Calculated properties

Within DFT (r2SCAN), Mg3B5C (space group P-6m2) is found to have a unit cell volume (9 atoms) of 82.08 Å³.
L12 PdPt3 was studied in DFT-PBE, where its unit cell volume (Z = 1) equals 62.21 Å³.